LDA gives Ba4MnZn3Ge4 (I-42m) a mean density of states in a window of roughly ±0.4 eV centred on EF of 0.357 states/eV per atom, a spin polarisation of the electronic states near the Fermi level of -2.70 % and a max. atomic spin moment ms of 3.581 μ_B.
PBEsol gives a neutral Va_S center (next to 4 Co) in Co4NiVS8 (R3m, no. 160) (28-atom cell) a mean density of states in a window of roughly ±0.4 eV centred on EF of 0.516 states/eV per atom, a spin polarisation of the electronic states near the Fermi level of -23.96 %, a net magnetic moment of the simulation cell (spin only) of 3.889 μ_B and a max. atomic spin moment ms of 1.544 μ_B.
r2SCAN predicts that a neutral v_Cr center in TaMo2CrN2 (P4mm, no. 99) (24-atom cell) has a mean density of states in a window of roughly ±0.4 eV centred on EF of 0.407 states/eV per atom, a spin polarisation of the electronic states near the Fermi level of -11.41 %, a net magnetic moment of the simulation cell (spin only) of 5.859 μ_B and a max. atomic spin moment ms of 2.296 μ_B.
HSE06 gives Mg2WN3 (C2/c) a mean density of states in a window of roughly ±0.4 eV centred on EF of 0.087 states/eV per atom.
MS0 predicts that YCo2Si2 (I4/mmm, no. 139) has a mean density of states in a window of roughly ±0.4 eV centred on EF of 0.359 states/eV per atom.
r²SCAN+SOC predicts that a neutral v_Sr center in Sr2AuBi (P4/mmm, no. 123) (32-atom cell) has a mean density of states in a window of roughly ±0.4 eV centred on EF of 0.356 states/eV per atom.
LDA predicts that ZrTaV4 (Cm) has a mean density of states in a window of roughly ±0.4 eV centred on EF of 1.501 states/eV per atom.
r²SCAN+SOC predicts that a neutral Nb_Pt center in Nb4Pt (Fmmm, no. 69) (35-atom cell) has a mean density of states in a window of roughly ±0.4 eV centred on EF of 0.960 states/eV per atom.
r2SCAN gives Mg5Sc3 (Cmmm, no. 65) a mean density of states in a window of roughly ±0.4 eV centred on EF of 0.795 states/eV per atom.
r²SCAN+rVV10 gives Pd2Ni2GeSi (P4mm) a mean density of states in a window of roughly ±0.4 eV centred on EF of 0.190 states/eV per atom.
LDA predicts that ordered Zr0.5Ti1.5CoNiGe2 (Pm, no. 6) (at 6 GPa) has a mean density of states in a window of roughly ±0.4 eV centred on EF of 0.735 states/eV per atom.
r2SCAN predicts that a La_Ca center in CaYPd6 (P4/mmm, no. 123) (1 in 4) has a mean density of states in a window of roughly ±0.4 eV centred on EF of 0.600 states/eV per atom.